Formula	Symmetry	Method	Remark	Result
Sr4SbBiO	I4mm	r2SCAN-L	-	conventional cell volume (14 atoms) 437.1 Å³
BiSb3SeTe5	R3m	r2SCAN+D3(BJ)	-	conventional cell volume (hexagonal axes, 30 atoms) 969.5 Å³
CdMgZnS3	Pm, no. 6	PBEsol	-	conventional cell volume 265.6 Å³; number of atoms in the cell 12; volume per atom 22.13 Å³
anticotunnite Na2S	-	r²SCAN	-	conventional cell volume 253.6 Å³; number of formula units Z 4
PbPd6Bi	P4/mmm, no. 123	PBEsol	-	conventional cell volume (Z = 1) 133.0 Å³; volume per atom 16.62 Å³
Hf2ZnGa3	Cmmm	r²SCAN	-	conventional cell volume 204.1 Å³; number of atoms in the cell 12
YScN2	P2/m, no. 10	PET-MAD-S 1.6+D3(BJ) (machine-learned potential)	-	conventional cell volume 51.94 Å³; number of formula units Z 1
CeYGeCl2	P3m1	r2SCAN+rVV10	-	conventional cell volume 138.2 Å³; number of atoms in the cell 5
C14H14CdCl2N2O	P-1, no. 2	r2SCAN+rVV10	-	conventional cell volume 735.1 Å³; number of atoms in the cell 68
Ru4Zn3NiP4	P-43m, no. 215	HSE06	-	conventional cell volume (Z = 1) 165.3 Å³
W2MoCrC4	P-62m	r²SCAN	-	conventional cell volume 238.8 Å³; number of atoms in the cell 24; volume per atom 9.949 Å³
VGeP	I4mm, no. 107	HSEsol	-	conventional cell volume 76.53 Å³; number of formula units Z 2; volume per atom 12.76 Å³
HfWV2O8	Pmmm	PBEsol	-	conventional cell volume 131.1 Å³; number of atoms in the cell 12
Mn2TlO4	Pnma, no. 62	PBE+U	-	conventional cell volume (Z = 4) 381.9 Å³
Sc4CSb2	I4/mmm, no. 139	PBEsol	-	conventional cell volume 283.7 Å³; number of formula units Z 2
K2Na2VMo3O12	P4mm, no. 99	r²SCAN	-	conventional cell volume (20 atoms) 230.0 Å³; volume per atom 11.50 Å³
BaMnAsF	P4/nmm, no. 129	r²SCAN	-	conventional cell volume 174.9 Å³; number of formula units Z 2; volume per atom 21.86 Å³
LaTi2BiO6	R32, no. 155	r²SCAN	-	conventional cell volume (hexagonal axes, 30 atoms) 365.8 Å³
ordered Sc0.25Al0.75N	Pm-3m, no. 221	WC	-	conventional cell volume 74.08 Å³; number of atoms in the cell 8
Sn6S3TeSe2	Cm, no. 8	BLYP	doubtful: it relaxed to a cell whose proportions differ from the given one's by over 8%	conventional cell volume (24 atoms) 767.6 Å³; volume per atom 31.98 Å³
Ca3Ni2Ge3O12	C2/c, no. 15	r2SCAN+U	-	conventional cell volume (Z = 8) 1824 Å³; volume per atom 11.40 Å³
MgHg4STe4	I-4m2, no. 119	PBEsol	-	conventional cell volume (20 atoms) 648.1 Å³
HfRh3B	Pm-3m, no. 221	PBEsol	-	conventional cell volume (Z = 1) 67.67 Å³
Ti3Ru	Immm, no. 71	MACE-MPA-0 (machine-learned potential)	-	conventional cell volume 124.8 Å³; number of formula units Z 2
wollastonite-type CaGeO3	-	rigid-ion Morse (force field)	-	conventional cell volume (30 atoms) 433.3 Å³
Zr2PdCu	P4/mmm, no. 123	PBEsol	-	conventional cell volume 69.70 Å³; number of formula units Z 1
Ca3NiIn3Ge2	P-62m, no. 189	r²SCAN	-	conventional cell volume (9 atoms) 201.2 Å³
ZrSi2	Cmmm, no. 65	r2SCAN+rVV10	-	conventional cell volume (Z = 4) 202.4 Å³
HfGaAlSi	I-4m2, no. 119	r²SCAN	-	conventional cell volume (Z = 2) 128.8 Å³
AlScGe2O7	C2, no. 5	PBEsol	-	conventional cell volume 249.2 Å³; number of atoms in the cell 22
RuPdPtO6	P312, no. 149	rVV10	-	conventional cell volume 107.2 Å³; number of atoms in the cell 9
Na2CdCl4	Cmmm	LAK	-	conventional cell volume 339.8 Å³; number of atoms in the cell 14